First-principles data

Calculations on Sc3BC3 (Cmcm) with DFT (r2SCAN) yield a unit cell volume of 344.7 Å³ and a number of formula units Z of 4. Calculations on Ti6Bi2P (P-62m, no. 189) with MACE-MPA-0 (machine-learned potential) yield a unit cell volume of 162.1 Å³ and a number of formula units Z of 1. With MACE-MPA-0 (machine-learned potential), we obtain for Y4Co2Sn5 (C2/m, no. 12) a unit cell volume (Z = 2) of 517.3 Å³. With r²SCAN+SOC, we obtain for NbTa2W3 (P-3m1, no. 164) a unit cell volume (6 atoms) of 100.6 Å³. Calculations on TiPt2S2Se4 (P3m1, no. 156) with rVV10 yield a unit cell volume (Z = 1) of 194.2 Å³ and a volume per atom of 21.58 Å³. Calculations on LiSr2PdH6 (Fm-3m) with DFT (r2SCAN) yield a unit cell volume of 454.8 Å³ and a number of atoms in the cell of 40. With rev-vdW-DF2, we obtain for phosphorus trifluoride (Ama2, no. 40) a unit cell volume (16 atoms) of 270.9 Å³. With DFT (r2SCAN), we obtain for tetragonal Mn2B (I4/mcm) a unit cell volume of 109.9 Å³, a number of atoms in the cell of 12 and a volume per atom of 9.160 Å³. Calculations on LaAlSi (I41md) with MACE-MPA-0 (machine-learned potential) yield a unit cell volume of 274.4 Å³, a number of atoms in the cell of 12 and a volume per atom of 22.86 Å³. With DFT (r2SCAN), we obtain for LiBS2O8 (P-4, no. 81) a unit cell volume (Z = 1) of 140.4 Å³. Calculations on Ba2RuZnN (P4/mmm, no. 123) with DFT (PBEsol) yield a unit cell volume of 120.7 Å³ and a number of formula units Z of 1. With DFT (r2SCAN), we obtain for SrCuSi3 (I4mm, no. 107) a unit cell volume of 179.1 Å³ and a number of formula units Z of 2. With DFT (r2SCAN), we obtain for Li2AgIn (F-43m) a unit cell volume of 280.8 Å³ and a number of formula units Z of 4. Calculations on Al3O3(PO4) (R3m, no. 160) with DFT (r2SCAN) yield a unit cell volume (hexagonal axes, 33 atoms) of 334.3 Å³. With r²SCAN+U, we obtain for NaMn2O3 (P-31m, no. 162) a unit cell volume (Z = 4) of 279.4 Å³ and a volume per atom of 11.64 Å³. With DFT-LDA, we obtain for Cs2Pt3Se4 (Fmmm) a unit cell volume of 979.9 Å³, a number of atoms in the cell of 36 and a volume per atom of 27.22 Å³. Calculations on θ-copper dialuminide (I4/mcm, no. 140) with r²SCAN0 yield a unit cell volume (12 atoms) of 172.6 Å³. With r²SCAN+D4, we obtain for silver iodate (Pca2_1, no. 29) a unit cell volume of 609.6 Å³ and a number of formula units Z of 8. With DFT (r2SCAN), we obtain for LaAgSn (Pnma, no. 62) a unit cell volume of 318.6 Å³ and a number of formula units Z of 4. Calculations on CuTiGe (I4/mmm, no. 139) with DFT (PBEsol) yield a unit cell volume (Z = 4) of 170.1 Å³. With PET-OMAD-S (machine-learned potential), we obtain for ScHfGa4 (F-43m) a unit cell volume (24 atoms) of 399.5 Å³. With DFT (r2SCAN), we obtain for RuNi4Ga5 (P4/mmm) a unit cell volume of 122.8 Å³ and a number of formula units Z of 1. Calculations on PbB2SnO6 (R-3) with LAK yield a unit cell volume (hexagonal axes) of 368.1 Å³, a number of atoms in the cell of 30 and a volume per atom of 12.27 Å³. With r²SCANh, we obtain for PaCoSn (F-43m, no. 216) a unit cell volume of 258.2 Å³, a number of atoms in the cell of 12 and a volume per atom of 21.52 Å³. Calculations on Sr2CrO3H (Immm, no. 71) with DFT (r2SCAN) (remark: not the ground state) yield a unit cell volume of 178.8 Å³ and a number of formula units Z of 2. Calculations on RuGe2 (I4/mcm) with DFT-LDA yield a unit cell volume (Z = 4) of 182.5 Å³. Calculations on CoPtCu2Al8 (C222, no. 21) with DFT (PBE) yield a unit cell volume of 359.3 Å³, a number of formula units Z of 2 and a volume per atom of 14.97 Å³. Calculations on HfZr (P-6m2, no. 187) with MACE-MPA-0 (machine-learned potential) yield a unit cell volume of 45.95 Å³, a number of atoms in the cell of 2 and a volume per atom of 22.97 Å³. Calculations on 2H-BaNiO3 (P63/mmc) with DFT (r2SCAN) yield a unit cell volume (10 atoms) of 132.1 Å³. Calculations on vanadyl dichloride (Imm2, no. 44) with r²SCAN+U+rVV10 yield a unit cell volume (Z = 2) of 149.0 Å³. With rigid-ion Morse (force field), we obtain for MgZnO2 (Pm, no. 6) a unit cell volume of 189.5 Å³ and a number of formula units Z of 4. With r²SCAN+rVV10, we obtain for CuTa2S6 (C2/m, no. 12) a unit cell volume (18 atoms) of 349.2 Å³.